Computed values

With r²SCAN, we obtain for Rb2TlYF6 in P21/c an energy above hull of 38 meV/atom, a cohesive energy of 4.63 eV/atom, a density of 4.64 g/cm³ and a formation energy with spin-orbit coupling of -3.316 eV/atom.
Calculations on LaYSe3 in Pmmn with r²SCAN+rVV10 yield an energy above hull of 51 meV/atom, a cohesive energy of 5.57 eV/atom and a density of 5.76 g/cm³.
Calculations on NaTlSe in Pnma with r²SCAN+rVV10 yield an energy above hull of 8 meV/atom, a cohesive energy of 2.89 eV/atom, a density of 6.09 g/cm³ and a formation energy with spin-orbit coupling of -0.800 eV/atom.
With r²SCAN+rVV10, we obtain for RbNa2Hg2Br7 in Imm2 an energy above hull of 45 meV/atom, a cohesive energy of 2.42 eV/atom, a density of 4.92 g/cm³ and a formation energy with spin-orbit coupling of -1.168 eV/atom.
Calculations on AgMg2GaSe4 in I-42m with r²SCAN+rVV10 yield an energy above hull of 17 meV/atom, a cohesive energy of 3.56 eV/atom and a density of 4.46 g/cm³.
Calculations on C6H8N4 in Pna21 with r²SCAN+rVV10 yield an energy above hull of 161 meV/atom, a cohesive energy of 4.74 eV/atom and a density of 1.56 g/cm³.
Calculations on Ba2NiTeO6 in Fm-3m with r²SCAN+U yield an energy above hull of 6 meV/atom, a density of 6.91 g/cm³ and a formation energy with spin-orbit coupling of -2.190 eV/atom.
With r²SCAN+U, we obtain for orthorhombic manganese orthovanadate an energy above hull of 0.0 meV/atom and a density of 4.24 g/cm³.
With r²SCAN, we obtain for GdTbCu2O2Te2 in P4mm (remark: 4f levels left out) an energy above hull of 37 meV/atom, a density of 8.06 g/cm³ and a net moment without the 4f moments of Tb of 0.00 μB per formula unit.
With r²SCAN+rVV10, we obtain for C17H14ClN3O4S in P-1 an energy above hull of 327 meV/atom, a cohesive energy of 4.99 eV/atom and a density of 1.57 g/cm³.
With r²SCAN+U, we obtain for Na2Ni(SeO3)2 in P-3 an energy above hull of 59 meV/atom and a density of 4.05 g/cm³.
Calculations on AgTa2F12 in P-1 with r²SCAN+rVV10 yield an energy above hull of 0.0 meV/atom, a cohesive energy of 5.10 eV/atom, a density of 5.54 g/cm³ and a formation energy with spin-orbit coupling of -3.066 eV/atom.